| Formula | Symmetry | Method | Remark | Result |
|---|---|---|---|---|
| hexagonal lanthanum oxysulfide | P-3m1 | B3LYP | - | unit cell volume 102.0 Å³; number of formula units Z 1; volume per atom 20.41 Å³ |
| tungsten germanide W6Ge | Pmmm | r²SCAN | - | unit cell volume (Z = 8) 881.4 Å³ |
| intermetallic Li3Au4Zn | P4/mmm | GAM | doubtful: it relaxed to a cell whose proportions differ from the given one's by over 8% | unit cell volume (Z = 1) 134.3 Å³ |
| Pb2SnSeTe2 | P-3m1 | LDA | - | unit cell volume 179.3 Å³; number of formula units Z 1 |
| Ga5AlPAs5 | Pm | PET-OMat-S (machine-learned potential) | - | unit cell volume (Z = 1) 279.0 Å³ |
| iron gallium silicide Fe3GaSi2 | P6/mmm | r²SCAN+rVV10 | - | unit cell volume 80.40 Å³; number of formula units Z 1 |
| Sr2As2O2S3 | C2/m | GGA-PBEsol | - | unit cell volume 354.3 Å³; number of formula units Z 2 |
| potassium scandium indium chloride K2ScInCl6 | R-3 | GGA-PBEsol | - | unit cell volume (hexagonal axes, Z = 3) 899.3 Å³ |